Calculated properties

amorphous SiO2–Nb3W interface by r2SCAN with HSE06 band edges (remark: a learned potential made the glass; doubtful) => p-type Schottky barrier height 5.32 eV
trigonal SrSnSO6 in #149 by SevenNet-l3i5+D3(BJ) (machine-learned potential) => polycrystalline shear modulus in the Voigt-Reuss-Hill approximation 47.40 GPa, Hill-averaged Young's modulus 124.1 GPa, stiffness matrix element C11 232.0 GPa, stiffness matrix element C12 119.2 GPa, stiffness matrix element C13 55.23 GPa, stiffness matrix element C33 125.4 GPa
CsLiTeCl6 in P312, neutral Cl interstitial, 27-atom cell, from the pure elements by PBEsol (remark: doubtful: the cell, or its vacuum, may be too small for this result) => defect formation energy 0.6 eV
Fm-3m NbN(100) on Fm-3m LiCl(100) by r2SCAN+rVV10 with HSE06 band edges (remark: this method failed a lab check: a barrier's change between two metals on one substrate) => n-type Schottky barrier height 3.02 eV, p-type Schottky barrier height 4.87 eV
orthorhombic K2PO2N in #63 by r2SCAN shifted to the HSE06 gap => static refractive index n(0) 1.63, high-frequency dielectric constant 2.66, 589 nm refractive index 1.65, optical birefringence (λ → ∞) 0.063, birefringence Δn at 589 nm 0.069, Vd 55
monoclinic SrTeH6 in #12 by LDA (remark: doubtful) => average electron effective mass 0.22 mₑ
tetragonal sodium tellurate (Na2TeO4) in #121 by SevenNet-0+D3(BJ) (machine-learned potential) (remark: without LO-TO splitting) => highest optical phonon frequency at Γ 769 cm^-1
tetragonal Ca2AgF6 in #136 by r2SCAN => first-neighbor distance r(Ag–F) 2.10 Å, first-neighbor distance r(Ca–F) 2.20 Å
trigonal CaTiN2 in #156 by rVV10 (remark: doubtful) => average electron effective mass 2.34 mₑ
orthorhombic ScPd8Te2 in #71 by r2SCAN => R(450 nm) 51 %, R(550 nm) 50 %, R(633 nm) 52 %, R(650 nm) 52 %
orthorhombic Yb3Pd in #62, dilute Si solute by r2SCAN (remark: it replaces Pd) => solution energy at the solubility limit 0.47 eV, relaxation volume ΔV_rel 1.4 Å³ per solute atom
orthorhombic Ir3NiSi2 in #26 by r2SCAN+rVV10+SOC => density of electronic states g(E) within roughly 0.4 eV on either side of the Fermi level 0.547 states/eV per atom
Pr6Si4S17 in P-1 by r2SCAN => density-of-states mass of conduction electrons 5.7 mₑ, effective conduction band density of states (300 K) 3.4e+20 per cm³, energy separation between the two lowest conduction bands 0.00 eV, effective mass of a hole (m*h) 9.0 mₑ, DOS effective mass m*_DOS (holes) 7.8 mₑ, Nv at room temperature 5.5e+20 per cm³
cubic La8MgAl7O24 in #221 by r2SCAN => real part of the relative permittivity at 633 nm 3.9, optical dielectric constant (imaginary part, 633 nm) 0.04
cubic ordered CaSi0.5Ge0.5O3 in #225 by MS0 => mean atomic volume 10 A^3/atom
rhombohedral Pd3RhTe6 in #146 by r2SCAN => mean Bader charge on palladium atoms -0.13 e, mean Bader charge on rhodium atoms -0.17 e, mean Bader charge on tellurium atoms 0.09 e
amorphous HfO2–largely disordered AuZr interface, with 4.5 interfacial O atoms per nm² by r2SCAN (remark: a learned potential made the glass) => metal work function after separation from the dielectric 4.309 eV
monoclinic Na2YScO4 in #10 by r2SCAN shifted to the HSE06 gap => optical absorption edge at 1 μm⁻¹ (direct transitions only) 6.14 eV, calculated absorption onset relative to the band gap 0.32 eV, optical absorption edge at 10 μm⁻¹ (direct transitions only) 6.39 eV, direct contribution to the absorption coefficient at 589 nm 0.00 per μm, ideal solar cell efficiency for a 0.5 μm thick absorber with direct absorption only 0.0 %
monoclinic CuClF4 in #13 by r2SCAN+rVV10 => average electron effective mass 32.00 mₑ
rhombohedral Ta2Mn3Ir in #166 by r2SCAN => (ρλ)_max (worst transport axis) 27.0 ×10⁻¹⁶ Ω m²
monoclinic Ca3Cu2Sn3 in #12 by r2SCAN => electron occupation of the 3d subshell per copper atom 9.8, copper 3d band centre (filled states only, Fermi level at zero) -3.47 eV, electron occupation of the 5s subshell per tin atom 1.7, tin 5s band centre (filled states only, Fermi level at zero) -7.44 eV, electron occupation of the 5p subshell per tin atom 3.6, tin 5p band centre (filled states only, Fermi level at zero) -2.43 eV
CaPr2Sc2O7 in I4/mmm by MACE-MPA-0 (machine-learned potential) => E_f -3.4 eV atom⁻¹
monoclinic Ag2V2O7 in #15 by r2SCAN+U => site magnetic moment (max.) 0.35 μ_B, magnetic polarization J 0.00 T, energetic preference for ferromagnetism over the lowest-lying alternative ordering -27 meV per magnetic atom
Nb5B6 in Cmmm, (131) surface by r2SCAN => surface energy γ 2.9 J m⁻²